Simulation summary

Formula & Space group & Functional & Remark & Mean electron mass [m_e] \\
\hline
C26H34N4O10 & No. 2 & r2SCAN+rVV10 & - & 18.00 \\
AsCa6I3N2 & No. 12 & r2SCAN+rVV10 & - & 0.61 \\
NpO6ScY & No. 163 & DFT (r2SCAN) & - & 22.00 \\
Ca2Ga2S3Se2 & No. 164 & r2SCAN+rVV10 & - & 0.19 \\
erbium tantalate & No. 13 & DFT (r2SCAN) & - & 2.00 \\
Bi2IO4Tb & No. 123 & DFT (r2SCAN) & - & 0.24 \\
HfS7SeSn3 & No. 160 & rSCAN & - & 0.42 \\
Ce2CuS5Sc & No. 36 & DFT (r2SCAN) & - & 1.30 \\
Li2N2Si & No. 139 & DFT-LDA & - & 0.33 \\
C15H13AgN8O3 & No. 2 & r2SCAN+rVV10 & - & 5.30 \\
Br6Fr2LiTl & No. 225 & r2SCAN+rVV10 & - & 0.31 \\
KGa(SeO4)2 & C2/m & DFT (r2SCAN) & - & 0.58 \\
strontium nitrate & No. 43 & DFT (r2SCAN) & - & 4.80 \\
Am3NbO6 & No. 14 & DFT (r2SCAN) & - & 30.00 \\
K3BeZr6Cl15 & C2/c & r2SCAN+rVV10 & - & 15.00 \\
Ga2Al2P3Sb & Cm & DFT (r2SCAN) & doubtful & 0.34 \\